Electron transport in SnZrF6 (space group P2/c, #13) was studied in r²SCAN + SOC, where its absolute Seebeck coefficient S(T = 900 K) at doping level N = 1e+18 cm⁻³ equals -735 uV/K, its absolute Seebeck coefficient S(T = 900 K) at doping level N = 1e+19 cm⁻³ equals -536 uV/K, its absolute Seebeck coefficient S(T = 900 K) at doping level N = 1e+20 cm⁻³ equals -339 uV/K and its absolute Seebeck coefficient S(T = 900 K) at doping level N = 1e+21 cm⁻³ equals -150 uV/K. An Al monovacancy adjacent to H at an interstitial site in θ-aluminum(III) oxide was studied in DFT-HSE06, where its binding energy for V_Al⁰ + H_i⁺¹ ⇌ (V_Al–H_i)⁺¹ (positive means attraction) equals 0.96 eV, its binding energy for V_Al⁻¹ + H_i⁺¹ ⇌ (V_Al–H_i)⁰ (positive means attraction) equals 1.80 eV and its binding energy for V_Al⁻² + H_i⁺¹ ⇌ (V_Al–H_i)⁻¹ (positive means attraction) equals 2.65 eV. Within DFT-r2SCAN, TiVCrAl (space group F-43m) is found to have a total magnetic moment per atom of 0.0 μB per atom. NpPbTl2Cl8 (space group P2/m, #10) was studied in r²SCAN+rVV10, where its total magnetic moment per atom equals 0.2 μB per atom.